According to PET-OMAD-S+D3(BJ) (machine-learned potential), a 2D slab of InBiSe2Te [R3m] (1 layer thick) has a cleavage energy of 0.7 J/m².